DFT results

Sc4SeS2 (space group R-3m) | r²SCAN | particle elongation (Gibbs–Wulff construction): 1.13 | equilibrium crystal shape (ECS) flatness: 1 | surface area fraction of the dominant form on the equilibrium crystal shape: 97 % | weighted surface energy of the Wulff shape: 0.72 J/m² | E_f of a 5 nm nanoparticle: -1.594 eV atom⁻¹ | sphericity (Wulff construction): 0.81